Ga$_{2}$TeSe (space group Ima2); r2SCAN meta-GGA; cell volume V (16 atoms) 425.1 Å³
Y2Sc6C (space group Fm-3m); DFT (PBEsol); cell volume V (36 atoms) 832.0 Å³
Sc$_{5}$In$_{2}$N$_{7}$ (scandium indium nitride) (space group I4/mmm); PET-OMat-S (machine-learned potential); cell volume V (28 atoms) 335.6 Å³; volume per atom 11.99 Å³
LiZn$_{3}$Sc$_{2}$S$_{6}$ (lithium zinc scandium sulfide) (space group P3m1); r2SCAN+rVV10; cell volume V 223.9 Å³; number of formula units Z 1; volume per atom 18.66 Å³
NiTi(BO$_{3}$)$_{2}$ (space group R-3); r2SCAN+U; cell volume V (hexagonal axes) 269.1 Å³; number of formula units Z 3
BeO (beryllium oxide) (space group R3m); HSE06+D3; cell volume V (hexagonal axes) 199.5 Å³; number of atoms in the cell 30; volume per atom 6.650 Å³
intermetallic MoRu (space group Pm-3m); DFT (PBE); cell volume V 30.10 Å³; number of atoms in the cell 2; volume per atom 15.05 Å³
LiSc$_{3}$Se$_{4}$ (lithium scandium selenide) (space group I4/mmm); r2SCAN meta-GGA; cell volume V (Z = 2) 322.7 Å³